First-principles data

r2SCAN gives Li17IrTa18O36 in P-3m1 a volume of the conventional unit cell (72 atoms) of 697.0 Å³.
PBE+D3 predicts that ScF3 in Pm-3m has a volume of the conventional unit cell of 66.36 Å³ and a number of formula units Z of 1.
r²SCAN+rVV10+SOC gives monoclinic C₇H₃F₂Bi in P2₁/m, #11 a volume of the conventional unit cell (26 atoms) of 341.5 Å³.
r²SCAN+rVV10 predicts that monoclinic difluorobenzene in P2₁/c, #14 has a volume of the conventional unit cell (Z = 4) of 471.4 Å³.
r²SCAN+rVV10 gives monoclinic In₄GaS₆ in Cc, #9 a volume of the conventional unit cell of 1114 Å³ and a number of atoms in the cell of 44.
r2SCAN gives orthorhombic lanthanum orthotantalate in Pna2₁, #33 a volume of the conventional unit cell of 657.6 Å³ and a number of atoms in the cell of 48.
GFN1-xTB (tight binding) gives SiSn in R-3m a volume of the conventional unit cell (hexagonal axes, 12 atoms) of 327.5 Å³.
r2SCAN predicts that CrB-type LaGa has a volume of the conventional unit cell of 224.3 Å³ and a number of atoms in the cell of 8.
r2SCAN gives La3BiSe2 in P-3m1 a volume of the conventional unit cell of 186.9 Å³, a number of formula units Z of 1 and a volume per atom of 31.15 Å³.
MACE-MPA-0 (machine-learned potential) predicts that orthorhombic Ta₂S₅ in Pmm2, #25 has a volume of the conventional unit cell (Z = 2) of 316.6 Å³ and a volume per atom of 22.62 Å³.
r2SCAN gives tetragonal BaPd₂Ge₂ in I4/mmm, #139 a volume of the conventional unit cell of 222.9 Å³ and a number of formula units Z of 2.
r²SCAN+rVV10 predicts that hexagonal HfZrZn in P6₃/mmc, #194 has a volume of the conventional unit cell (6 atoms) of 116.1 Å³.
r2SCAN gives Ti2VN3 in I4/mmm a volume of the conventional unit cell of 111.1 Å³ and a number of atoms in the cell of 12.
r2SCAN predicts that rhombohedral Sc₈P₃Se₄S in R-3m, #166 has a volume of the conventional unit cell (hexagonal axes) of 935.0 Å³ and a number of formula units Z of 3.
r2SCAN predicts that Sc4CoAs in P4/mcc has a volume of the conventional unit cell (Z = 2) of 240.8 Å³.
r2SCAN predicts that orthorhombic YSc₂InN₄ in Pmmm, #47 has a volume of the conventional unit cell (Z = 1) of 100.5 Å³.